First-principles data

CsRhS₂ [R3̄m] | PBEsol | unit cell volume (hexagonal axes) 258.8 Å³ | number of atoms in the cell 12